Simulation summary

rhombohedral lanthanum aluminium oxide [R-3c], O monovacancy next to a La monovacancy
functional: DFT-r2SCAN
E_bind (V_La[2-] + V_O[2+] -> (V_La-V_O)[0], positive = bound): 0.99 eV
E_bind (V_La[3-] + V_O[2+] -> (V_La-V_O)[-], positive = bound): 1.19 eV
E_bind (V_La[3-] + V_O[+] -> (V_La-V_O)[2-], positive = bound): 0.54 eV
E_bind (V_La[3-] + V_O[0] -> (V_La-V_O)[3-], positive = bound): -0.07 eV

B2 FeTi
functional: r²SCAN+D4
K0: 209 GPa